First-principles data

compound & space group & method & result \\
\hline
CuSe6Cl2 & P-1 & r²SCAN & cell volume V 241.7 Å³; number of formula units Z 1; volume per atom 26.85 Å³ \\
BaSnZrNbO6 & F-43m & SevenNet-l3i5 (machine-learned potential) & unit cell volume 582.6 Å³; number of atoms in the cell 40; volume per atom 14.57 Å³ \\
Ba2NiIrO6 & Fm-3m & r2SCAN+U & unit cell volume (Z = 4) 522.8 Å³ \\
Cs2UI6 & Fm-3m & MS-B86bl & unit-cell volume 2071 Å³; number of formula units Z 4 \\
VSiC2 & P3m1 & PET-MAD-S 1.6 (machine-learned potential) & volume of the conventional unit cell 87.36 Å³; number of formula units Z 2 \\
ordered Hf0.25Zr0.75Se2 & R-3m & HSE06+D3(BJ) & cell volume (hexagonal axes, 36 atoms) 878.2 Å³ \\
CsIn4Cl5 & I4/m & PET-OMAD-S (machine-learned potential) & cell volume 655.6 Å³; number of formula units Z 2 \\
WNbC2 & R3m & TM & cell volume (hexagonal axes) 129.9 Å³; number of atoms in the cell 12 \\